Calculated properties

When Va_Mg in MgBi2O5 (#61) is calculated with HSE06 (remark: further charges may be stable), the transition level above valence band (+3/+2) is 0.89 eV, the transition level below conduction band (+3/+2) is 0.77 eV, the transition level above valence band (+2/-2) is 0.93 eV and the transition level below conduction band (+2/-2) is 0.74 eV.

We ran HSE06 on MgCo3O(PO4)3 (P-1) and found that its calculated least direct gap is 2.34 eV.

We ran r2SCAN with HSE06 band edges on Va_O in orthoenstatite-type magnesium metagermanate (8c position, (x, y, z) = (0.03, 0.69, 0.49), growth chemical potentials minimizing the defect's E_form) (remark: further charges may be stable) and found that its formation energy with Fermi level at valence band top (charge +2) is -4.02 eV, its formation energy with Fermi level at valence band top (charge +1) is -1.18 eV and its formation energy with Fermi level at valence band top (charge 0) is 0.91 eV.

We ran r2SCAN on Be2SiS4 (#82) (temperature: 300) and found that its lattice thermal conductivity in its best direction at 300 K by the Boltzmann equation in r2SCAN is 36.26 W/(m K), its mean lattice thermal conductivity with one isotope of each element at 300 K by the Boltzmann equation in r2SCAN is 35.60 W/(m K), its share of the heat-carrying phonons' scattering that is by four-phonon collisions at 300 K by the Boltzmann equation in r2SCAN is 3.5 %, its free path beyond which half of the heat is carried at 300 K by the Boltzmann equation in r2SCAN is 110.0 nm, its lattice thermal conductivity along a at 300 K by the Boltzmann equation in r2SCAN is 36.26 W/(m K) and its lattice thermal conductivity along b at 300 K by the Boltzmann equation in r2SCAN is 36.26 W/(m K).